DFT results

Mg2Cd3STe4 in R3m / r2SCAN / unit cell volume (hexagonal axes): 971.8 Å³ / number of formula units Z: 3
NbCrP3 in C2/m / r2SCAN+rVV10 / unit cell volume (Z = 4): 306.6 Å³
CsNi25Sn5Te10 in P4/m / r2SCAN+rVV10 / unit cell volume (41 atoms): 840.9 Å³
CaBe2N2 in P-3m1 / PBE / unit cell volume: 46.15 Å³ / number of formula units Z: 1
Pt2Cu3Ga2 in R3m / PBEsol / unit cell volume (hexagonal axes): 285.0 Å³ / number of atoms in the cell: 21
InCu2Sb in R-3m / r2SCAN / unit cell volume (hexagonal axes, Z = 3): 232.0 Å³
LiCaGaAs2 in P3m1 / PET-MAD-S 1.6 (machine-learned potential) / unit cell volume: 106.3 Å³ / number of atoms in the cell: 5 / volume per atom: 21.27 Å³
TlCuZrN2 in P-4m2 / PET-OMat-S (machine-learned potential) / unit cell volume: 93.11 Å³ / number of formula units Z: 1